We ran r²SCAN on YPtAl6 (P4/mmm) and found that its bare plasma frequency ω<sub>pl</sub> is 4.28 eV, its rms electron group velocity at E<sub>F</sub> is 8.31 ×10⁵ m/s, its resistivity–mean free path product (ρλ) is 23.7 ×10⁻¹⁶ Ω m², its minimum unscreened plasma frequency is 4.21 eV, its maximum plasma frequency is 4.31 eV and its ρ<sub>0λ</sub> along the best axis is 22.4 ×10⁻¹⁶ Ω m².

When LiWPt6 (P4/mmm) is calculated with r²SCAN, the bare plasma frequency ω<sub>pl</sub> is 3.41 eV, the rms electron group velocity at E<sub>F</sub> is 3.53 ×10⁵ m/s, the resistivity–mean free path product (ρλ) is 17.0 ×10⁻¹⁶ Ω m², the minimum unscreened plasma frequency is 2.77 eV, the maximum plasma frequency is 3.69 eV and the ρ<sub>0λ</sub> along the best axis is 14.9 ×10⁻¹⁶ Ω m².

When Ba<sub>2</sub>MgSn (Fm-3m) is calculated with r²SCAN, the bare plasma frequency ω<sub>pl</sub> is 1.92 eV, the rms electron group velocity at E<sub>F</sub> is 5.90 ×10⁵ m/s and the resistivity–mean free path product (ρλ) is 86.0 ×10⁻¹⁶ Ω m².

We ran r²SCAN+rVV10 on Ba<sub>8</sub>RhCu<sub>2</sub> (C2/m) and found that its bare plasma frequency ω<sub>pl</sub> is 1.27 eV, its rms electron group velocity at E<sub>F</sub> is 2.35 ×10⁵ m/s, its resistivity–mean free path product (ρλ) is 77.0 ×10⁻¹⁶ Ω m², its minimum unscreened plasma frequency is 1.18 eV, its maximum plasma frequency is 1.33 eV and its ρ<sub>0λ</sub> along the best axis is 71.0 ×10⁻¹⁶ Ω m².